Computed values

formula, space group, method, result
Au₂GeSe₂Te, Imm2, r²SCAN, volume of the conventional unit cell (12 atoms) 324.3 Å³; volume per atom 27.02 Å³
NaAsTe₂, R-3m, vdW-DF-cx, volume of the conventional unit cell (hexagonal axes) 349.2 Å³; number of formula units Z 3; volume per atom 29.10 Å³
B2 ZrOs, -, PW91, cell volume 35.31 Å³; number of formula units Z 1
Be₆Nb₂VN₉, P1, r²SCAN, unit cell volume (18 atoms) 168.1 Å³; volume per atom 9.340 Å³
GaVGe₂, P6₃mc, GGA-PBE, unit cell volume (8 atoms) 148.5 Å³
θ-Fe4Al13, C2/m, revPBE+D3, unit cell volume 1396 Å³; number of atoms in the cell 102
Sn2Cd2Se3Te, C2/m, WC, conventional cell volume 408.8 Å³; number of formula units Z 2
CoRh3, P63/mmc, r²SCAN, cell volume 105.8 Å³; number of formula units Z 2
Zr₂ZnIn, Fmmm, MACE-MPA-0 (machine-learned potential), cell volume V (Z = 4) 326.5 Å³
zinc blende aluminum phosphide, -, GGA-PBEsol, cell volume (Z = 4) 163.8 Å³
Mg₂Nb₂O₇, C2/m, HSE, cell volume V (Z = 2) 295.7 Å³; volume per atom 13.44 Å³
TaXeF₇, P2₁, r2SCAN+D4, unit cell volume 346.0 Å³; number of formula units Z 2
Ti5Mo4Fe, P4/mmm, r²SCAN, conventional cell volume (Z = 1) 151.6 Å³
TiHfCN, I-4m2, MACE-MPA-0 (machine-learned potential), unit cell volume (16 atoms) 176.7 Å³
AlBr₃ (aluminum bromide), C2/m, r2SCAN+rVV10, unit cell volume 430.1 Å³; number of formula units Z 4
Sr₃Ga₂Ge₃, Cmcm, r²SCAN, conventional cell volume (Z = 4) 813.1 Å³
Ti₄CrBi₂, I4/mcm, GGA-PBE, unit cell volume (Z = 4) 568.7 Å³
HP-LaPtSn, -, rSCAN, conventional cell volume 214.7 Å³; number of atoms in the cell 9
HfZrPd2, Amm2, r²SCAN, unit cell volume (8 atoms) 149.9 Å³
Hg₃Te₂Se, P3₁12, r2SCAN+rVV10, unit cell volume 527.8 Å³; number of atoms in the cell 18
SrAg3Al, Cmcm, r²SCAN, unit cell volume (Z = 4) 433.4 Å³
Ta2CoSi2, P4/mbm, PET-OMat-S (machine-learned potential), volume of the unit cell 142.1 Å³; number of atoms in the cell 10; volume per atom 14.21 Å³
SmScP₂, R-3m, MACE-MPA-0 (machine-learned potential), "volume of the unit cell (hexagonal axes, Z = 3) 257.9 Å³"
AlB2-type TiB2, P6/mmm, r²SCAN, unit-cell volume (3 atoms) 25.53 Å³
Sn2SiGe3, Cm, GGA-PBEsol, cell volume 621.1 Å³; number of formula units Z 4
BaTaO₃, Pm-3m, MACE-MPA-0 (machine-learned potential), unit cell volume (Z = 1) 70.66 Å³; volume per atom 14.13 Å³
beta-As2Te3, R-3m, HSE06+D3(BJ), volume of the unit cell (hexagonal axes) 387.8 Å³; number of formula units Z 3
HfSSe, P3m1, rev-vdW-DF2, unit cell volume (Z = 1) 70.52 Å³; volume per atom 23.51 Å³
Ti₆PtAl₂, P-62m, r²SCAN, conventional cell volume (Z = 1) 151.3 Å³
Ta₃VC₄, P2₁/m, PET-OMAD-S (machine-learned potential), unit cell volume 167.0 Å³; number of atoms in the cell 16; volume per atom 10.44 Å³
BaNiTe₂O₈, R-3, GGA-PBEsol, "unit-cell volume (hexagonal axes, Z = 3) 508.4 Å³"
Fe₃Co₂Mn, P4/mmm, PET-OMat-S (machine-learned potential), cell volume V 68.10 Å³; number of formula units Z 1